{"compound": "V2Sc2C3", "space_group": "P4/mmm", "method": "DFT (r2SCAN)", "volume [Å³/atom]": 12.1}